Pt$_4$AgTiCu$_4$ [Pmmm], -1.5% biaxial strain in the (100) plane by CHGNet 0.3.0 (machine-learned potential) -> lowest optical phonon at the zone centre (negative if imaginary) 24.10 cm⁻¹